[r2SCAN] TiMo2B2 in P4/mbm, (111) surface: WF = 4.55 eV
[HSE06 with spin–orbit coupling] Ti3Ba4O10 in Fmm2, hole-type charge carriers: (S²σ/τ)_max at T = 300 K = 18 ×10¹⁰ W/(m K² s), (S²σ/τ)_max at T = 600 K = 28 ×10¹⁰ W/(m K² s), (S²σ/τ)_max at T = 900 K = 36 ×10¹⁰ W/(m K² s)
[r2SCAN] InPd2Yb2 in P4/mbm: CIE L* = 84, colour parameter a* = -3, CIELAB yellow-blue coordinate b* = 12, CIELAB chroma C* = 12
[r²SCAN+rVV10] Tl4LiNa3Br8 in R-3m: ab-plane hole mass = 1.5 m₀, m*h,∥c = 0.34 m₀
[r²SCAN with HSE06 band edges] Na3SbO3 in I-43m, sodium interstitial (Na_{i}), defect formation energy minimized over growth conditions: formation energy at the VBM for charge state +1 = -0.72 eV
[LDA] AuNiIn2 in P3m1 (remark: doubtful: it includes the strain energy of another functional's geometry): formation energy per atom = 0.10 eV per atom
[r²SCAN with spin–orbit coupling] RbPrS2 in R-3m, holes: S (600 K, doping 1e+18 cm⁻³) = 674 μV/K, S (600 K, doping 1e+19 cm⁻³) = 477 μV/K, S (600 K, doping 1e+20 cm⁻³) = 290 μV/K, S (600 K, doping 1e+21 cm⁻³) = 152 μV/K
[r²SCAN with HSE06's shift] amorphous Hf-Ta-O (cation ratio Hf:Ta = 83:17) (remark: a learned potential made the glass): theoretical Tauc band gap = 5.069 eV, n at 633 nm = 2.092
[r²SCAN+rVV10] C18H24Br4I2S8 in C2/m: formation energy per atom = -0.06 eV per atom
[HSE06] Ca2Rb3Cl7 in I4/mmm: theoretical band-gap energy = 6.33 eV
[r2SCAN] CoP4 in P21/c: Drude plasma energy ħΩ_p = 0.75 eV, vF,rms = 2.53 ×10⁵ m/s, λ × ρ0 = 241 ×10⁻¹⁶ Ω m², ħω_p,min = 0.51 eV, maximum plasma frequency = 1.00 eV, ρλ along the most favorable axis = 145 ×10⁻¹⁶ Ω m²
[PBEsol] SnCd2Cs2Te4 in C2/m, uniaxially strained by -1% along [100]: low-frequency dielectric constant = 21.9
[r²SCAN with spin–orbit coupling] Ba5As2O2 in Ima2: Seebeck coefficient at zero doping and T = 900 K = -486 μV/K
[r²SCAN+rVV10] C4H2N2NiO5S in P2_1: electron effective mass m* = 15.00 m₀
[HSE06] AgCuTlInS4 in I-4, on the lattice of AgCuTlInSe4: theoretical Eg^dir = 0.396 eV
[r²SCAN+rVV10] anti-anatase-type Mo2N(101)/Pt(001) interface (remark: this method failed its lab check): ideal work of separation = 3.94 J m⁻², effective work of adhesion min(W_sep, 2γ_metal) = 3.94 J m⁻², angle of contact = 55 deg